Calculated properties

Heusler Mn2VAl (Fm-3m) / vdW-DF3-opt2 / unit cell volume 191.7 Å³ / number of atoms in the cell 16 / volume per atom 11.98 Å³
Mo14Rb4N21 (P-6) / DFT (PBEsol) / unit cell volume 490.2 Å³ / number of atoms in the cell 39 / volume per atom 12.57 Å³
Ti2SiGe3 (Amm2) / SCAN / unit cell volume 185.1 Å³ / number of formula units Z 2
MoW3Te2Se6 (Pm) / PBE+D3(BJ) / unit cell volume 259.7 Å³ / number of formula units Z 1
CrPd3Pt (Cm) / r2SCAN meta-GGA / unit cell volume (Z = 2) 148.7 Å³
BiYO2Cl2 (P4mm) / r2SCAN meta-GGA / unit cell volume 106.6 Å³ / number of atoms in the cell 6
Sc2CS (P63/mmc) / r2SCAN meta-GGA / unit cell volume 122.8 Å³ / number of atoms in the cell 8
LiBe3AlC2H2 (P63mc) / r2SCAN meta-GGA / unit cell volume 157.7 Å³ / number of atoms in the cell 18
BiNi2Sc2 (P4/mbm) / r2SCAN meta-GGA / unit cell volume 176.0 Å³ / number of atoms in the cell 10
Pb2PdAgPt4 (I4/mmm) / HSE12s+SOC / unit cell volume (Z = 2) 273.5 Å³
Ru2B3 (P63/mmc) / DFT (PBEsol) / unit cell volume (Z = 2) 92.44 Å³
MgInZr2 (P4/mmm) / SG4 / unit cell volume (Z = 1) 86.58 Å³
Pt2Ni2ZrHf2As4 (Pm) / r2SCAN meta-GGA / unit cell volume 187.2 Å³ / number of atoms in the cell 11
ZrCaK2S4 (P2/m) / Hartree-Fock / unit cell volume 216.5 Å³ / number of atoms in the cell 8
W4B4Se11S (P-3m1) / r2SCAN+rVV10 / unit cell volume 747.6 Å³ / number of formula units Z 2
Zr2Pt2Au (P4/mbm) / r2SCAN meta-GGA / unit cell volume 188.3 Å³ / number of atoms in the cell 10
Zn4SSe3 (Cm) / r2SCAN meta-GGA / unit cell volume 350.5 Å³ / number of formula units Z 2
CdCu2GeS2Te2 (Fmm2) / PET-MAD-S 1.6 (machine-learned potential) / unit cell volume 766.5 Å³ / number of atoms in the cell 32
Fe2MnPdNi4 (P4/mmm) / SevenNet-0 (machine-learned potential) / unit cell volume 96.02 Å³ / number of atoms in the cell 8
Sn2ScKO6 (Amm2) / r2SCAN meta-GGA / unit cell volume (20 atoms) 265.6 Å³ / volume per atom 13.28 Å³
SiC (P3m1) / PET-OMat-S (machine-learned potential) / unit cell volume (Z = 6) 133.5 Å³
Bi2MgI2 (R-3m) / r2SCAN+rVV10 / unit cell volume (hexagonal axes, 15 atoms) 557.1 Å³
CuNiP (F-43m) / r2SCAN meta-GGA / unit cell volume (Z = 4) 150.2 Å³
Y3Zr (Pmm2) / optB88-vdW / unit cell volume (4 atoms) 116.4 Å³ / volume per atom 29.10 Å³
V2ScB6 (P6/mmm) / r2SCAN meta-GGA / unit cell volume 75.61 Å³ / number of atoms in the cell 9 / volume per atom 8.401 Å³
La2Cu4GaAl3 (P-4m2) / r2SCAN meta-GGA / unit cell volume 186.3 Å³ / number of atoms in the cell 10 / volume per atom 18.63 Å³
Mg7PtV16O48 (P-1) / r2SCAN meta-GGA / unit cell volume (72 atoms) 819.4 Å³
Zn2P2S6 (C2/m) / optB86b-vdW / unit cell volume 396.6 Å³ / number of formula units Z 2
ZnNbSc2 (P4/mmm) / DFT (PBEsol) / unit cell volume 75.39 Å³ / number of formula units Z 1
GaLiS2 (P-4m2) / r2SCAN+rVV10 / unit cell volume 77.88 Å³ / number of atoms in the cell 4
Ir4NbMg3 (I4/mmm) / r2SCAN+SOC / unit cell volume 482.2 Å³ / number of formula units Z 4 / volume per atom 15.07 Å³
Ag4Cd6Sr (P-6m2) / PET-OMat-S (machine-learned potential) / unit cell volume (Z = 1) 256.4 Å³